Q: What does r²SCAN give for Pt2RhY3 (No. 65)?
A: The unscreened plasma energy of free electrons is 6.07 eV, the least unscreened plasma energy over polarisations is 5.99 eV, the lowest plasmon is 10.70 eV, the plasmonic quality −ε1/ε2 at 633 nm is 0.48, the sunlight absorbed by an opaque piece is 38 % and the daylight through a 10 nm film is 42 %.

Task: estimate the r²SCAN result for Ga3PtY3 (No. 12).
Answer: unscreened plasma energy of free electrons 2.69 eV, least unscreened plasma energy over polarisations 1.78 eV, lowest plasmon 13.56 eV, plasmonic quality −ε1/ε2 at 633 nm 0.09, sunlight absorbed by an opaque piece 47 % and daylight through a 10 nm film 35 %